First-principles data

LAK gives Pb7Bi4Se13 (C2/m, #12) a volume of the unit cell of 1558 Å³ and a number of formula units Z of 2.